## Bi$_{3}$Sr$_{5}$N [I4/mcm, No. 140]
r²SCAN+rVV10 results
volume of the unit cell: 1204 Å³
number of formula units Z: 4

## indium(III) oxide [Pbcn, No. 60]
LDA results
unit cell volume: 243.5 Å³
number of atoms in the cell: 20
volume per atom: 12.17 Å³

## InB$_{2}$N$_{2}$P [I$\bar{4}$m2, No. 119]
r²SCAN+rVV10 results
unit cell volume: 129.0 Å³
number of atoms in the cell: 12

## AgPt$_{4}$ [C2/m, No. 12]
TM results
conventional cell volume: 153.1 Å³
number of formula units Z: 2

## MgCd3Te4 [Pmm2]
r²SCAN results
cell volume V (8 atoms): 279.0 Å³

## Ag$_{3}$CuAu$_{4}$Sc$_{4}$ [I4mm, No. 107]
GGA-PBEsol results
cell volume (24 atoms): 419.9 Å³

## RhNb [P2/m, No. 10]
MACE-MPA-0 (machine-learned potential) results
cell volume: 96.37 Å³
number of formula units Z: 3
volume per atom: 16.06 Å³

## Bi$_{2}$Sr$_{2}$S$_{5}$ [P$\bar{3}$m1, No. 164]
HSE06+D3 results
cell volume V (9 atoms): 228.7 Å³

## Au2P3TeI2 [Pm]
GGA-PBE results
cell volume V: 228.5 Å³
number of atoms in the cell: 8

## zircon-type hafnium orthosilicate
r²SCAN+D3(BJ) results
cell volume V (24 atoms): 257.0 Å³

## shandite SnInCo$_{3}$S$_{2}$
r²SCAN+rVV10 results
cell volume V (hexagonal axes): 318.8 Å³
number of formula units Z: 3
volume per atom: 15.18 Å³

## Hg$_{2}$EuBaS$_{4}$ [Pmc2$_{1}$, No. 26]
PBE+U results
cell volume V: 436.6 Å³
number of atoms in the cell: 16